SrCuTeO6 (P-31c), +1.6% biaxial strain in the (0001) plane; PBEsol+DMFT; largest long-lived d-shell local moment in the paramagnetic state: 0.260 μ_B; highest instantaneous on-site magnetic moment of the d electrons: 0.977 μ_B; quasiparticle mass renormalization: 1.268
C1 Zn1 (#194), Ni$_{Zn}$ defect, 6.25% Ni; PBEsol+DMFT; largest long-lived d-shell local moment in the paramagnetic state: 0.016 μ_B; highest instantaneous on-site magnetic moment of the d electrons: 0.789 μ_B
Co7 Sn1 (#225); PBEsol+DMFT; largest long-lived d-shell local moment in the paramagnetic state: 0.897 μ_B; highest instantaneous on-site magnetic moment of the d electrons: 1.686 μ_B; quasiparticle mass renormalization: 2.095